Calculations on HfZrIr2 (space group Cmcm, no. 63) with r2SCAN yield a unit-cell volume of 288.8 Å³ and a number of formula units Z of 4. Calculations on RhTeS2 (space group R-3m, no. 166) with MACE-MPA-0 (machine-learned potential) yield a volume of the unit cell (hexagonal axes, Z = 3) of 265.2 Å³. Calculations on GeGa2Te4 (space group R-3m, no. 166) with rev-vdW-DF2 yield a unit-cell volume (hexagonal axes, 21 atoms) of 571.3 Å³ and a volume per atom of 27.21 Å³. Calculations on Sr2AgSb (space group R-3m, no. 166) with MACE-MPA-0 (machine-learned potential) yield a unit cell volume (hexagonal axes, Z = 3) of 383.4 Å³. With r2SCAN, we obtain for CuInSe2 (space group P41212) a unit-cell volume of 413.8 Å³ and a number of formula units Z of 4. With HSE06, we obtain for CaNi2GeSi (space group P4/nmm) a cell volume V of 155.3 Å³ and a number of formula units Z of 2. Calculations on InAlTe2 (space group R-3m, no. 166) with PBE yield a cell volume (hexagonal axes, 12 atoms) of 350.9 Å³. With r2SCAN, we obtain for LaIr3Be2 (space group P6/mmm, no. 191) a cell volume V of 90.30 Å³ and a number of formula units Z of 1. Calculations on KAlS2 (space group P2_12_12_1, no. 19) with HSEsol yield a unit cell volume (Z = 4) of 391.0 Å³. Calculations on CaLaGa2 (space group Amm2, no. 38) with r2SCAN+rVV10 yield a unit-cell volume of 215.2 Å³ and a number of atoms in the cell of 8. Calculations on vanadium diselenide (space group P4_2/mnm, no. 136) with r2SCAN (remark: doubtful: it relaxed to a cell whose proportions differ from the given one's by over 8%) yield a volume of the unit cell of 129.1 Å³ and a number of atoms in the cell of 6. Calculations on chalcopyrite cadmium tin phosphide (space group I-42d, no. 122) with r2SCAN+D4 yield a unit cell volume of 403.8 Å³ and a number of formula units Z of 4.